DFT results

## ordered Ba₀.₅Sr₀.₅ZnO₂ (Pmn2₁, #31)
DFT (r2SCAN) results
mean Ba–neighbor distance (7 nearest neighbors): 2.770 Å